{"formula": "MgMnRhCu", "sg": "I4̄m2", "xc": "r2SCAN", "manganese 3d density of states at the Fermi energy per eV per manganese atom": 0.18, "rhodium 4d density of states at the Fermi energy per eV per rhodium atom": 0.20, "copper 3d density of states at the Fermi energy per eV per copper atom": 0.056}
{"formula": "TlCe4S8", "sg": "C2/m", "xc": "r2SCAN+rVV10", "thallium 6s density of states at the Fermi energy per eV per thallium atom": 0.022, "thallium 6p density of states at the Fermi energy per eV per thallium atom": 0.016, "cerium 5d density of states at the Fermi energy per eV per cerium atom": 0.008, "cerium 4f density of states at the Fermi energy per eV per cerium atom": 2.71, "sulfur 3p density of states at the Fermi energy per eV per sulfur atom": 0.008}
{"formula": "Cu₅Zn", "sg": "Cmmm", "xc": "r2SCAN", "copper 3d density of states at the Fermi energy per eV per copper atom": 0.094, "zinc 3d density of states at the Fermi energy per eV per zinc atom": 0.008}
{"formula": "Ti₅TaC₅", "sg": "C2/m", "xc": "r2SCAN", "titanium 3d density of states at the Fermi energy per eV per titanium atom": 0.58, "tantalum 5d density of states at the Fermi energy per eV per tantalum atom": 0.17, "carbon 2p density of states at the Fermi energy per eV per carbon atom": 0.099}
{"formula": "HfNbBi", "sg": "C2/m", "xc": "r2SCAN", "hafnium 5d density of states at the Fermi energy per eV per hafnium atom": 0.78, "niobium 4d density of states at the Fermi energy per eV per niobium atom": 0.87, "bismuth 6s density of states at the Fermi energy per eV per bismuth atom": 0.013, "bismuth 6p density of states at the Fermi energy per eV per bismuth atom": 0.25}
{"formula": "MoRu5", "sg": "Cm", "xc": "r2SCAN", "molybdenum 4d density of states at the Fermi energy per eV per molybdenum atom": 0.73, "ruthenium 4d density of states at the Fermi energy per eV per ruthenium atom": 0.75}
{"formula": "Os₂MnAl", "sg": "Fm3̄m", "xc": "r2SCAN", "osmium 5d density of states at the Fermi energy per eV per osmium atom": 0.47, "manganese 3d density of states at the Fermi energy per eV per manganese atom": 0.41, "aluminum 3p density of states at the Fermi energy per eV per aluminum atom": 0.039}
{"formula": "Y₃Mg₂Ir₃Zn", "sg": "Amm2", "xc": "r2SCAN", "yttrium 4d density of states at the Fermi energy per eV per yttrium atom": 0.55, "iridium 5d density of states at the Fermi energy per eV per iridium atom": 0.28, "zinc 3d density of states at the Fermi energy per eV per zinc atom": 0.010}
{"formula": "Ta₂AuAl₃", "sg": "P6₃/mmc", "xc": "r2SCAN", "tantalum 5d density of states at the Fermi energy per eV per tantalum atom": 0.44, "gold 5d density of states at the Fermi energy per eV per gold atom": 0.056, "aluminum 3p density of states at the Fermi energy per eV per aluminum atom": 0.069}
{"formula": "La₆Ag₂N", "sg": "P2₁/c", "xc": "r2SCAN", "lanthanum 5d density of states at the Fermi energy per eV per lanthanum atom": 1.01, "lanthanum 4f density of states at the Fermi energy per eV per lanthanum atom": 0.093, "silver 4d density of states at the Fermi energy per eV per silver atom": 0.057, "nitrogen 2p density of states at the Fermi energy per eV per nitrogen atom": 0.095}
{"formula": "Y12Co5Sb", "sg": "Immm", "xc": "r2SCAN", "yttrium 4d density of states at the Fermi energy per eV per yttrium atom": 0.49, "cobalt 3d density of states at the Fermi energy per eV per cobalt atom": 0.41, "antimony 5s density of states at the Fermi energy per eV per antimony atom": 0.011, "antimony 5p density of states at the Fermi energy per eV per antimony atom": 0.13}
{"formula": "Y2Cu4ZnGe3", "sg": "P-4m2", "xc": "r2SCAN", "yttrium 4d density of states at the Fermi energy per eV per yttrium atom": 0.56, "copper 3d density of states at the Fermi energy per eV per copper atom": 0.11, "zinc 3d density of states at the Fermi energy per eV per zinc atom": 0.009, "germanium 4s density of states at the Fermi energy per eV per germanium atom": 0.020, "germanium 4p density of states at the Fermi energy per eV per germanium atom": 0.31}
{"formula": "Ca₂Mn₂O₅", "sg": "Cm", "xc": "r2SCAN+U", "calcium 3d density of states at the Fermi energy per eV per calcium atom": 0.003, "manganese 3d density of states at the Fermi energy per eV per manganese atom": 0.15, "oxygen 2p density of states at the Fermi energy per eV per oxygen atom": 0.048}
{"formula": "ZrSnSb", "sg": "Fddd", "xc": "r2SCAN", "zirconium 4d density of states at the Fermi energy per eV per zirconium atom": 0.71, "tin 5s density of states at the Fermi energy per eV per tin atom": 0.014, "tin 5p density of states at the Fermi energy per eV per tin atom": 0.39, "antimony 5s density of states at the Fermi energy per eV per antimony atom": 0.014, "antimony 5p density of states at the Fermi energy per eV per antimony atom": 0.25}
{"formula": "Ag₃GaAl₆", "sg": "P3̄m1", "xc": "r2SCAN", "silver 4d density of states at the Fermi energy per eV per silver atom": 0.053, "gallium 4s density of states at the Fermi energy per eV per gallium atom": 0.16, "gallium 4p density of states at the Fermi energy per eV per gallium atom": 0.16, "aluminum 3p density of states at the Fermi energy per eV per aluminum atom": 0.24}
{"formula": "RuIr₃Ga₄", "sg": "I4/mmm", "xc": "r2SCAN", "ruthenium 4d density of states at the Fermi energy per eV per ruthenium atom": 0.26, "iridium 5d density of states at the Fermi energy per eV per iridium atom": 0.20, "gallium 4s density of states at the Fermi energy per eV per gallium atom": 0.037, "gallium 4p density of states at the Fermi energy per eV per gallium atom": 0.064}
{"formula": "Ca₆PdBi₂", "sg": "P6̄2m", "xc": "r2SCAN+rVV10", "calcium 3d density of states at the Fermi energy per eV per calcium atom": 0.33, "palladium 4d density of states at the Fermi energy per eV per palladium atom": 0.047, "bismuth 6s density of states at the Fermi energy per eV per bismuth atom": 0.006, "bismuth 6p density of states at the Fermi energy per eV per bismuth atom": 0.16}
{"formula": "NbMo", "sg": "Pm-3m", "xc": "r2SCAN", "niobium 4d density of states at the Fermi energy per eV per niobium atom": 0.36, "molybdenum 4d density of states at the Fermi energy per eV per molybdenum atom": 0.52}
{"formula": "IrB₃", "sg": "P6̄m2", "xc": "r2SCAN", "iridium 5d density of states at the Fermi energy per eV per iridium atom": 0.89, "boron 2p density of states at the Fermi energy per eV per boron atom": 0.15}
{"formula": "Ni₄ZnSb", "sg": "C2/m", "xc": "r2SCAN", "nickel 3d density of states at the Fermi energy per eV per nickel atom": 0.70, "zinc 3d density of states at the Fermi energy per eV per zinc atom": 0.014, "antimony 5s density of states at the Fermi energy per eV per antimony atom": 0.060, "antimony 5p density of states at the Fermi energy per eV per antimony atom": 0.36}
{"formula": "Ca₂RhPdP₂", "sg": "Pmc2₁", "xc": "r2SCAN", "calcium 3d density of states at the Fermi energy per eV per calcium atom": 0.20, "rhodium 4d density of states at the Fermi energy per eV per rhodium atom": 0.82, "palladium 4d density of states at the Fermi energy per eV per palladium atom": 0.20, "phosphorus 3p density of states at the Fermi energy per eV per phosphorus atom": 0.50}
{"formula": "MgInBi", "sg": "Pnma", "xc": "r2SCAN+rVV10", "indium 5s density of states at the Fermi energy per eV per indium atom": 0.060, "indium 5p density of states at the Fermi energy per eV per indium atom": 0.25, "bismuth 6s density of states at the Fermi energy per eV per bismuth atom": 0.054, "bismuth 6p density of states at the Fermi energy per eV per bismuth atom": 0.11}
{"formula": "Ba₂IrPdGa₆", "sg": "R3̄m", "xc": "r2SCAN", "barium 5d density of states at the Fermi energy per eV per barium atom": 0.32, "iridium 5d density of states at the Fermi energy per eV per iridium atom": 0.82, "palladium 4d density of states at the Fermi energy per eV per palladium atom": 0.18, "gallium 4s density of states at the Fermi energy per eV per gallium atom": 0.045, "gallium 4p density of states at the Fermi energy per eV per gallium atom": 0.42}
{"formula": "ZrCuB", "sg": "Cmcm", "xc": "r2SCAN", "zirconium 4d density of states at the Fermi energy per eV per zirconium atom": 0.52, "copper 3d density of states at the Fermi energy per eV per copper atom": 0.067, "boron 2p density of states at the Fermi energy per eV per boron atom": 0.081}